ThPo2 (space group P-3m1), temperature: 300 | r2SCAN+rVV10 | lattice thermal conductivity in its best direction at 300 K by the Boltzmann equation in r2SCAN 4.22 W/(m K) | mean lattice thermal conductivity with one isotope of each element at 300 K by the Boltzmann equation in r2SCAN 3.16 W/(m K) | share of the heat-carrying phonons' scattering that is by four-phonon collisions at 300 K by the Boltzmann equation in r2SCAN 12.8 % | free path beyond which half of the heat is carried at 300 K by the Boltzmann equation in r2SCAN 45.1 nm | lattice thermal conductivity along a at 300 K by the Boltzmann equation in r2SCAN 4.22 W/(m K) | lattice thermal conductivity along b at 300 K by the Boltzmann equation in r2SCAN 4.22 W/(m K)
Li2LuYFe2H12 (space group #122), temperature: 300 | r2SCAN | lattice thermal conductivity in its best direction at 300 K by the Boltzmann equation in r2SCAN 3.33 W/(m K) | mean lattice thermal conductivity with one isotope of each element at 300 K by the Boltzmann equation in r2SCAN 3.33 W/(m K) | share of the heat-carrying phonons' scattering that is by four-phonon collisions at 300 K by the Boltzmann equation in r2SCAN 11.0 % | free path beyond which half of the heat is carried at 300 K by the Boltzmann equation in r2SCAN 37.0 nm | lattice thermal conductivity along a at 300 K by the Boltzmann equation in r2SCAN 3.31 W/(m K) | lattice thermal conductivity along b at 300 K by the Boltzmann equation in r2SCAN 3.31 W/(m K)
MgCdZn2O4 (space group I-42m) | r2SCAN | lattice thermal conductivity in its best direction at 300 K by the Boltzmann equation in r2SCAN 15.46 W/(m K)
CuCdAlTe3 (space group I-42d), temperature: 300 | r2SCAN+rVV10 | lattice thermal conductivity in its best direction at 300 K by the Boltzmann equation in r2SCAN 4.45 W/(m K) | mean lattice thermal conductivity with one isotope of each element at 300 K by the Boltzmann equation in r2SCAN 4.09 W/(m K) | share of the heat-carrying phonons' scattering that is by four-phonon collisions at 300 K by the Boltzmann equation in r2SCAN 18.6 % | free path beyond which half of the heat is carried at 300 K by the Boltzmann equation in r2SCAN 136.3 nm | lattice thermal conductivity along a at 300 K by the Boltzmann equation in r2SCAN 4.45 W/(m K) | lattice thermal conductivity along b at 300 K by the Boltzmann equation in r2SCAN 4.45 W/(m K)
half-Heusler YPdBi (space group #216) | r2SCAN | lattice thermal conductivity in its best direction at 300 K by the Boltzmann equation in r2SCAN 6.05 W/(m K)
Ba6ThO8 (space group #225) | r2SCAN | lattice thermal conductivity in its best direction at 300 K by the Boltzmann equation in r2SCAN 1.60 W/(m K)
As2Te3 (space group #14), temperature: 300 | r2SCAN+rVV10 | lattice thermal conductivity in its best direction at 300 K by the Boltzmann equation in r2SCAN 1.74 W/(m K) | mean lattice thermal conductivity with one isotope of each element at 300 K by the Boltzmann equation in r2SCAN 1.15 W/(m K) | share of the heat-carrying phonons' scattering that is by four-phonon collisions at 300 K by the Boltzmann equation in r2SCAN 9.8 % | free path beyond which half of the heat is carried at 300 K by the Boltzmann equation in r2SCAN 17.7 nm | lattice thermal conductivity along a at 300 K by the Boltzmann equation in r2SCAN 1.72 W/(m K) | lattice thermal conductivity along b at 300 K by the Boltzmann equation in r2SCAN 0.51 W/(m K); vs experiment: As2Te3 (C2/m): thermal conductivity 0.025 W/(cm K) (300 K, lattice part)
CdGe2O5 (space group #2) | r2SCAN | lattice thermal conductivity in its best direction at 300 K by the Boltzmann equation in r2SCAN 4.87 W/(m K)
SrGa4Se7 (space group #7), temperature: 300 | r2SCAN+rVV10 | lattice thermal conductivity in its best direction at 300 K by the Boltzmann equation in r2SCAN 0.86 W/(m K) | mean lattice thermal conductivity with one isotope of each element at 300 K by the Boltzmann equation in r2SCAN 0.64 W/(m K) | share of the heat-carrying phonons' scattering that is by four-phonon collisions at 300 K by the Boltzmann equation in r2SCAN 12.9 % | free path beyond which half of the heat is carried at 300 K by the Boltzmann equation in r2SCAN 14.3 nm | lattice thermal conductivity along a at 300 K by the Boltzmann equation in r2SCAN 0.84 W/(m K) | lattice thermal conductivity along b at 300 K by the Boltzmann equation in r2SCAN 0.52 W/(m K)
Ca2Ta2O7 (space group #4), temperature: 300 | r2SCAN | lattice thermal conductivity in its best direction at 300 K by the Boltzmann equation in r2SCAN 3.08 W/(m K) | mean lattice thermal conductivity with one isotope of each element at 300 K by the Boltzmann equation in r2SCAN 2.41 W/(m K) | share of the heat-carrying phonons' scattering that is by four-phonon collisions at 300 K by the Boltzmann equation in r2SCAN 5.5 % | free path beyond which half of the heat is carried at 300 K by the Boltzmann equation in r2SCAN 18.8 nm | lattice thermal conductivity along a at 300 K by the Boltzmann equation in r2SCAN 3.08 W/(m K) | lattice thermal conductivity along b at 300 K by the Boltzmann equation in r2SCAN 2.43 W/(m K)
PbSn3Se4 (space group #6), temperature: 300 | r2SCAN+rVV10 | lattice thermal conductivity in its best direction at 300 K by the Boltzmann equation in r2SCAN 1.93 W/(m K) | mean lattice thermal conductivity with one isotope of each element at 300 K by the Boltzmann equation in r2SCAN 1.23 W/(m K) | share of the heat-carrying phonons' scattering that is by four-phonon collisions at 300 K by the Boltzmann equation in r2SCAN 12.1 % | free path beyond which half of the heat is carried at 300 K by the Boltzmann equation in r2SCAN 10.6 nm | lattice thermal conductivity along a at 300 K by the Boltzmann equation in r2SCAN 0.61 W/(m K) | lattice thermal conductivity along b at 300 K by the Boltzmann equation in r2SCAN 1.93 W/(m K)
Ba2ZnAs2 (space group #72), temperature: 300 | r2SCAN | lattice thermal conductivity in its best direction at 300 K by the Boltzmann equation in r2SCAN 1.71 W/(m K) | mean lattice thermal conductivity with one isotope of each element at 300 K by the Boltzmann equation in r2SCAN 1.39 W/(m K) | share of the heat-carrying phonons' scattering that is by four-phonon collisions at 300 K by the Boltzmann equation in r2SCAN 5.9 % | free path beyond which half of the heat is carried at 300 K by the Boltzmann equation in r2SCAN 20.7 nm | lattice thermal conductivity along a at 300 K by the Boltzmann equation in r2SCAN 1.11 W/(m K) | lattice thermal conductivity along b at 300 K by the Boltzmann equation in r2SCAN 1.35 W/(m K)